Simulation summary

At the r2SCAN with HSE06 band edges level, a strontium self-interstitial in tristrontium tungstate (R$\bar{3}$) (remark: further charges may be stable) shows a (2+/+) thermodynamic transition level above the valence band edge of 3.42 eV and a (2+/+) thermodynamic transition level below the conduction band edge of 1.32 eV. According to r2SCAN+rVV10 with HSE06 band edges, a substitutional fluorine impurity at the sulfur site in bulk Janus 3R-molybdenum sulfide selenide has a (+/0) thermodynamic transition level above the valence band edge of 0.78 eV, a (+/0) thermodynamic transition level below the conduction band edge of 0.59 eV, a (0/-) thermodynamic transition level above the valence band edge of 1.28 eV and a (0/-) thermodynamic transition level below the conduction band edge of 0.09 eV. At the DFT-HSE06 level, a substitutional antimony impurity at the germanium site in ordered Sn$_{0.5}$Ge$_{0.5}$O$_{2}$ (Cmmm) shows a (+/0) thermodynamic transition level above the valence band edge of 2.95 eV and a (+/0) thermodynamic transition level below the conduction band edge of 0.02 eV. At the PBE0 level, the oxygen-hafnium pair (O$_{i}$–Hf$_{In}$) in c-indium oxide shows a (2+/+) thermodynamic transition level above the valence band edge of 0.67 eV and a (+/-) thermodynamic transition level above the valence band edge of 2.45 eV. At the r2SCAN with HSE06 band edges level, a substitutional lithium impurity at the zinc site in copper zinc silicon sulfide (Pmn2$_{1}$) shows a (0/-) thermodynamic transition level above the valence band edge of 0.16 eV and a (0/-) thermodynamic transition level below the conduction band edge of 2.51 eV. According to r2SCAN with HSE06 band edges, a selenium self-interstitial in ordered Cd$_{0.125}$Zn$_{0.875}$Se (F$\bar{4}$3m) has a (+/0) thermodynamic transition level above the valence band edge of 0.41 eV and a (+/0) thermodynamic transition level below the conduction band edge of 1.81 eV. At the DFT-r2SCAN level, Cd on Ga's site next to interstitial F in wurtzite GaN (P63mc) (remark: Cd_Ga–F_i can rearrange into a lower defect) shows a (0/-) thermodynamic transition level above the valence band edge of 0.41 eV and a (-/2-) thermodynamic transition level above the valence band edge of 0.77 eV. According to r2SCAN with HSE06 band edges, a vacant palladium site in LaPdSbO$_{6}$ (P312) (remark: further charges may be stable) has a (2-/4-) thermodynamic transition level above the valence band edge of 2.02 eV and a (2-/4-) thermodynamic transition level below the conduction band edge of 1.53 eV. At the r2SCAN with HSE06 band edges level, a vacant yttrium site in Sr$_{2}$YAg$_{5}$S$_{6}$ (C2/m) (remark: further charges may be stable) shows a (+/-) thermodynamic transition level above the valence band edge of 0.46 eV, a (+/-) thermodynamic transition level below the conduction band edge of 1.83 eV, a (-/3-) thermodynamic transition level above the valence band edge of 0.56 eV and a (-/3-) thermodynamic transition level below the conduction band edge of 1.73 eV. At the DFT-HSE06 level, Li vacancy in LiSeF5 (Cc) (remark: further charges may be stable) shows a (0/-) thermodynamic transition level above the valence band edge of 1.29 eV and a (0/-) thermodynamic transition level below the conduction band edge of 5.87 eV. According to r2SCAN+rVV10 with HSE06 band edges, a sulfur antisite on the cadmium site in ordered Mg$_{0.2}$Cd$_{0.8}$S (R3m) (site at 0 0 0.4, multiplicity 3, Wyckoff letter a) has a (2+/+) thermodynamic transition level above the valence band edge of 0.14 eV, a (2+/+) thermodynamic transition level below the conduction band edge of 2.25 eV, a (+/0) thermodynamic transition level above the valence band edge of 0.60 eV, a (+/0) thermodynamic transition level below the conduction band edge of 1.79 eV, a (0/2-) thermodynamic transition level above the valence band edge of 1.61 eV and a (0/2-) thermodynamic transition level below the conduction band edge of 0.78 eV. According to DFT-HSE06, Ho on Ca's site in Ca2GeSiN4 (I-4) (site 2a at 0 0 0) (remark: 4f levels left out) has a (+/-) thermodynamic transition level above the valence band edge of 3.79 eV, a (+/-) thermodynamic transition level below the conduction band edge of 1.22 eV, a (-/3-) thermodynamic transition level above the valence band edge of 4.34 eV and a (-/3-) thermodynamic transition level below the conduction band edge of 0.67 eV. According to r2SCAN with HSE06 band edges, a substitutional lithium impurity at the strontium site in SrZr$_{4}$(PO$_{4}$)$_{6}$ (R$\bar{3}$) (remark: further charges may be stable) has a (0/-) thermodynamic transition level above the valence band edge of 1.38 eV and a (0/-) thermodynamic transition level below the conduction band edge of 5.03 eV. At the r2SCAN+rVV10 with HSE06 band edges level, a hydrogen interstitial in 2H epsilon-gallium selenide shows a (+/-) thermodynamic transition level above the valence band edge of 0.74 eV and a (+/-) thermodynamic transition level below the conduction band edge of 1.10 eV. According to r2SCAN+rVV10 with HSE06 band edges, a zinc antisite on the copper site in AgCuZnSnSe$_{4}$ (I$\bar{4}$) has a (+/0) thermodynamic transition level above the valence band edge of 0.78 eV and a (+/0) thermodynamic transition level below the conduction band edge of 0.01 eV. At the DFT-HSE06 level, a substitutional magnesium impurity at the gallium site in BaGa$_{4}$O$_{7}$ (Pmn2$_{1}$) (4b site (0.25, 0.19, 0.48)) shows a (3+/2+) thermodynamic transition level above the valence band edge of 0.52 eV, a (3+/2+) thermodynamic transition level below the conduction band edge of 4.06 eV, a (0/-) thermodynamic transition level above the valence band edge of 1.03 eV and a (0/-) thermodynamic transition level below the conduction band edge of 3.56 eV.